DFT results

## K4PdSe5 (Pmma, orthorhombic)
r2SCAN+rVV10 results
conventional cell volume (Z = 2): 550.6 Å³

## La3TiSb5 (P6_3/mcm, hexagonal)
PBE results
unit cell volume (18 atoms): 504.0 Å³

## Na3TaO4 (C2/m, monoclinic)
r2SCAN results
volume of the conventional unit cell (Z = 2): 188.2 Å³

## ZrMoTiTe6 (R3, rhombohedral)
r2SCAN+rVV10 results
volume of the conventional unit cell (hexagonal axes): 765.1 Å³
number of formula units Z: 3
volume per atom: 28.34 Å³

## MnP-type CoAs
SevenNet-l3i5 (machine-learned potential) results
unit-cell volume: 107.5 Å³
number of formula units Z: 4
volume per atom: 13.44 Å³

## TiIr2 (Cmmm, orthorhombic)
HISS results
volume of the conventional unit cell: 170.3 Å³
number of formula units Z: 4
volume per atom: 14.19 Å³

## RuFe3Sn4 (R3, rhombohedral)
PET-OMat-S (machine-learned potential) results
unit-cell volume (hexagonal axes): 413.4 Å³
number of formula units Z: 3

## Ag2Cu2BiSb (P-4m2)
r2SCAN-L results
conventional cell volume (6 atoms): 123.9 Å³